{"compound": "Ba6NiCu", "space_group": "P-31c", "system": "Ba vacancy (Va_Ba) diffusion, path: the easiest", "method": "r²SCAN on a learned potential's paths", "diffusion barrier [eV]": 0.39}
{"compound": "BN", "space_group": "F-43m", "system": "Si migration by the interstitial mechanism, zinc-blende, charge 0", "method": "r2SCAN", "remark": "At the highest saddle the closed shell isn't the lowest electronic state", "migration barrier for 3D diffusion [eV]": 5.80}
{"compound": "diamond-cubic C", "system": "Pt interstitial migration, q = 0", "method": "CCSD(T) embedded in RPA+", "remark": "HSE06's own value at that k-point differs by 0.41 eV from that with the cell's usual sampling, so the defect's levels disperse or its state differs", "activation energy for 3D migration [eV]": 4.70}
{"compound": "Si", "system": "Ar migration by the interstitial mechanism, diamond-cubic, charge 0", "method": "RPA+ on HSE06's orbitals", "activation energy for 3D migration [eV]": 1.27}
{"compound": "3C-SiC", "system": "Mn interstitial migration, q = +1", "method": "RPA+ on HSE06's orbitals", "remark": "At the highest saddle the closed shell isn't the lowest electronic state; If the spin changes on the way, to 4 unpaired electrons, the barrier in r2SCAN could be as low as 2.45 eV; If the spin changes on the way, to 4 unpaired electrons, the barrier in HSE06 could be as low as 2.24 eV; If the spin changes on the way, to 2 unpaired electrons, the barrier in r2SCAN in the smaller cell could be as low as 3.25 eV; this method missed its lab check", "activation energy for 3D migration [eV]": 3.95}
{"compound": "monoclinic ZrO2", "system": "Ge interstitial migration, q = 0", "method": "HSE06", "migration barrier within the (1 0 0) plane [eV]": 2.58}
{"compound": "Sc2O3", "space_group": "Ia-3", "system": "Hf migration by the vacancy mechanism, bixbyite, on Sc's site, paired with a vacancy of Sc, charge -2", "method": "HSE06", "migration barrier for 3D diffusion [eV]": 3.28, "highest transition-state energy among solute hops [eV]": 3.29}
{"compound": "rutile SnO2", "system": "migration of the Ti_Sn–Va_Sn pair, q = -4", "method": "RPA+ on r²SCAN's orbitals", "remark": "this method missed its lab check", "migration energy Em parallel to [0 0 1] [eV]": 3.30}